Calculations on Co2LuLiB8 (Amm2) with r2SCAN yield a cell volume V (Z = 2) of 206.9 Å³.
With SevenNet-0 (machine-learned potential), we obtain for Gd3CdO (R-3m) a cell volume V (hexagonal axes) of 344.1 Å³ and a number of formula units Z of 3.